Q: What does r2SCAN with HSE06 band edges give for molybdenum on the vanadium site in orthorhombic rubidium copper vanadium sulfide RbCu2VS4 in Ama2, No. 40 (in the growth that favours it most) (remark: further charges may be stable)?
A: The formation energy E_f of the defect with charge +1 for a Fermi level at the top of the valence band is -0.87 eV and the formation energy E_f of the defect with charge 0 for a Fermi level at the top of the valence band is 0.41 eV.

Task: estimate the r2SCAN with HSE06 band edges result for interstitial Cu in Cu10Te4S13 in Cm (in the growth that favours it most).
Answer: formation energy E_f of the defect with charge +1 for a Fermi level at the top of the valence band 0.20 eV, formation energy E_f of the defect with charge 0 for a Fermi level at the top of the valence band 1.19 eV and formation energy E_f of the defect with charge -1 for a Fermi level at the top of the valence band 2.25 eV